When BaGdFe₂O₅ [Pmma] is calculated with r2SCAN+U, the F_vib including zero-point energy at 50 K is 53 meV per atom, the F_vib including zero-point energy at 100 K is 51 meV per atom, the F_vib including zero-point energy at 200 K is 38 meV per atom, the F_vib including zero-point energy at 298 K is 17 meV per atom, the F_vib including zero-point energy at 600 K is -85 meV per atom and the F_vib including zero-point energy at 1000 K is -279 meV per atom.
When tetragonal YOCl [P4/nmm] is calculated with r2SCAN meta-GGA, the F_vib including zero-point energy at 50 K is 48 meV per atom, the F_vib including zero-point energy at 100 K is 46 meV per atom, the F_vib including zero-point energy at 200 K is 33 meV per atom, the F_vib including zero-point energy at 298 K is 10 meV per atom, the F_vib including zero-point energy at 600 K is -98 meV per atom and the F_vib including zero-point energy at 1000 K is -299 meV per atom.
We ran r2SCAN+rVV10 on DyAgTe₂ [P4̄2₁m] and found that its F_vib including zero-point energy at 50 K is 15 meV per atom, its F_vib including zero-point energy at 100 K is 7 meV per atom, its F_vib including zero-point energy at 200 K is -26 meV per atom, its F_vib including zero-point energy at 298 K is -70 meV per atom, its F_vib including zero-point energy at 600 K is -250 meV per atom and its F_vib including zero-point energy at 1000 K is -549 meV per atom.
We ran r2SCAN+rVV10 on RbI₂ [I4/mmm] and found that its F_vib including zero-point energy at 50 K is 8 meV per atom, its F_vib including zero-point energy at 100 K is -6 meV per atom, its F_vib including zero-point energy at 200 K is -49 meV per atom, its F_vib including zero-point energy at 298 K is -104 meV per atom, its F_vib including zero-point energy at 600 K is -318 meV per atom and its F_vib including zero-point energy at 1000 K is -662 meV per atom.
When Ba2Co(BO3)2 [C2/m] is calculated with r2SCAN+U, the F_vib including zero-point energy at 50 K is 82 meV per atom, the F_vib including zero-point energy at 100 K is 80 meV per atom, the F_vib including zero-point energy at 200 K is 69 meV per atom, the F_vib including zero-point energy at 298 K is 51 meV per atom, the F_vib including zero-point energy at 600 K is -37 meV per atom and the F_vib including zero-point energy at 1000 K is -207 meV per atom.
We ran r2SCAN meta-GGA on LuSn₂ [Cmcm] and found that its F_vib including zero-point energy at 50 K is 17 meV per atom, its F_vib including zero-point energy at 100 K is 10 meV per atom, its F_vib including zero-point energy at 200 K is -19 meV per atom, its F_vib including zero-point energy at 298 K is -60 meV per atom, its F_vib including zero-point energy at 600 K is -230 meV per atom and its F_vib including zero-point energy at 1000 K is -516 meV per atom.
We ran r2SCAN+rVV10 on Ba4TiSb4 [P42/nmc] and found that its F_vib including zero-point energy at 50 K is 17 meV per atom, its F_vib including zero-point energy at 100 K is 8 meV per atom, its F_vib including zero-point energy at 200 K is -24 meV per atom, its F_vib including zero-point energy at 298 K is -67 meV per atom, its F_vib including zero-point energy at 600 K is -245 meV per atom and its F_vib including zero-point energy at 1000 K is -541 meV per atom.
When LiOsF₆ [R3̄] is calculated with r2SCAN meta-GGA, the F_vib including zero-point energy at 50 K is 58 meV per atom, the F_vib including zero-point energy at 100 K is 55 meV per atom, the F_vib including zero-point energy at 200 K is 43 meV per atom, the F_vib including zero-point energy at 298 K is 22 meV per atom, the F_vib including zero-point energy at 600 K is -79 meV per atom and the F_vib including zero-point energy at 1000 K is -269 meV per atom.
We ran r2SCAN+rVV10 on Ag₃InGa₂Se₆ [I4̄] and found that its F_vib including zero-point energy at 50 K is 23 meV per atom, its F_vib including zero-point energy at 100 K is 16 meV per atom, its F_vib including zero-point energy at 200 K is -11 meV per atom, its F_vib including zero-point energy at 298 K is -49 meV per atom, its F_vib including zero-point energy at 600 K is -211 meV per atom and its F_vib including zero-point energy at 1000 K is -484 meV per atom.
When YRu₄Sn₆ [I4̄2m] is calculated with r2SCAN meta-GGA, the F_vib including zero-point energy at 50 K is 26 meV per atom, the F_vib including zero-point energy at 100 K is 22 meV per atom, the F_vib including zero-point energy at 200 K is 0.0 meV per atom, the F_vib including zero-point energy at 298 K is -33 meV per atom, the F_vib including zero-point energy at 600 K is -179 meV per atom and the F_vib including zero-point energy at 1000 K is -431 meV per atom.
When RbSm₂CuS₄ [Cmcm] is calculated with r2SCAN meta-GGA, the F_vib including zero-point energy at 50 K is 30 meV per atom, the F_vib including zero-point energy at 100 K is 26 meV per atom, the F_vib including zero-point energy at 200 K is 5 meV per atom, the F_vib including zero-point energy at 298 K is -26 meV per atom, the F_vib including zero-point energy at 600 K is -164 meV per atom and the F_vib including zero-point energy at 1000 K is -407 meV per atom.
When ordered CdTe₀.₂S₀.₈ [R3m] is calculated with r2SCAN+rVV10, the F_vib including zero-point energy at 50 K is 28 meV per atom, the F_vib including zero-point energy at 100 K is 21 meV per atom, the F_vib including zero-point energy at 298 K is -39 meV per atom, the F_vib including zero-point energy at 600 K is -191 meV per atom and the F_vib including zero-point energy at 1000 K is -452 meV per atom.